DFT results

Compound & Symmetry & Case & Theory & Remark & Result \\
\hline
Sr2Ir2In3Sn & Cm & - & DFT (r2SCAN) & - & ħω_p (intraband, unscreened) 3.75 eV; unscreened plasma energy (minimum over polarisation directions) 2.63 eV; lowest plasmon excitation energy 12.28 eV; plasmonic figure of merit −ε′/ε″ at 633 nm 0.27; solar absorptance α_s (opaque) 44 %; luminous transmittance T_lum for a 10 nm thin film 36 % \\
Nb₃Ti₃Zr & P2₁/m, #11 & - & DFT (r2SCAN) & - & Zr 4d contribution to N(E_F) in states per eV per Zr atom 0.91; Ti 3d contribution to N(E_F) in states per eV per Ti atom 1.20; Nb 4d contribution to N(E_F) in states per eV per Nb atom 1.07 \\
wurtz-stannite Ag₂CdGeS₄ & - & Sn substitutional on Ge, site fraction 1/4 & DFT (PBEsol) & - & substitutional energy 0.02 eV \\
KLi₃O₄Pb & P1̄, #2 & - & DFT (r2SCAN) & without LO-TO splitting & highest Γ-point phonon frequency 604 cm-1 \\